Simulation summary

Within r2SCAN, Fe₂PtPdSiGe (#99) is found to have a conventional cell volume (6 atoms) of 81.54 Å³.
B1 hafnium nitride was studied in PBE, where its conventional cell volume (8 atoms) equals 94.35 Å³.
CuAuGa₂Se₄ (#82) was studied in SevenNet-l3i5 (machine-learned potential), where its conventional cell volume (Z = 2) equals 385.7 Å³.
Within r2SCAN, ZrGe2 (P21/m) is found to have a conventional cell volume (6 atoms) of 109.5 Å³ and a volume per atom of 18.25 Å³.
Fe3PtCo2 (Cmmm) was studied in PBEsol, where its conventional cell volume equals 140.6 Å³ and its number of formula units Z equals 2.
Li₂NbTaO₆ (#146) was studied in LDA, where its conventional cell volume (hexagonal axes) equals 319.4 Å³, its number of atoms in the cell equals 30 and its volume per atom equals 10.65 Å³.
Within vdW-DF3-opt2, ZrAgCu₄ (#216) is found to have a conventional cell volume of 332.2 Å³ and a number of formula units Z of 4.
Within PBEsol, Ru₃Ir (#194) is found to have a conventional cell volume (Z = 2) of 107.9 Å³ and a volume per atom of 13.49 Å³.
Sn₈As₆SeS (#71) was studied in r2SCAN, where its conventional cell volume equals 773.4 Å³, its number of formula units Z equals 2 and its volume per atom equals 24.17 Å³.
Ge5SnSiC5 (Pm) was studied in PET-OMat-S (machine-learned potential), where its conventional cell volume (12 atoms) equals 172.4 Å³ and its volume per atom equals 14.37 Å³.
Within PBEsol, IrCu₂Te₆ (#162) is found to have a conventional cell volume (Z = 1) of 208.7 Å³.
Within SevenNet-0 (machine-learned potential), SnHfGeSiO₈ (#3) is found to have a conventional cell volume (12 atoms) of 125.9 Å³.
Within r2SCAN, Ti₅In₂Sb (#139) is found to have a conventional cell volume of 292.9 Å³ and a number of atoms in the cell of 16.
Within r2SCAN, ThCo₃Zn₂ (#191) is found to have a conventional cell volume of 92.34 Å³ and a number of atoms in the cell of 6.
RbAsSe₂ (#14) was studied in r2SCAN+rVV10, where its conventional cell volume (Z = 4) equals 543.2 Å³.
Si₂CGe (#6) was studied in PBEsol, where its conventional cell volume (8 atoms) equals 122.5 Å³.